DFT results

| crystal | method | effective workfunction [eV] |
|---|---|---|
| TaC on 2.5 nm HfO2 and 0.5 nm SiO2, oxygen plane with 3 N, contact plane with 4 V | PBEsol interface line-up with HSE06 oxide band edges | 4.37 |